[PBEsol] CuAu-ordered InGaSb2 in P-4m2: unit cell volume (4 atoms) = 125.5 Å³